Simulation summary

Ag5BiSe5 (#12) / r²SCAN / Ag 4d projected DOS at the Fermi level (states/eV per Ag atom): 0.17 / Bi 6s projected DOS at the Fermi level (states/eV per Bi atom): 0.076 / Bi 6p projected DOS at the Fermi level (states/eV per Bi atom): 0.081 / Se 4p projected DOS at the Fermi level (states/eV per Se atom): 0.56
Cs3AlO3 (#12) / r²SCAN / mean atomic volume: 23 Å³/atom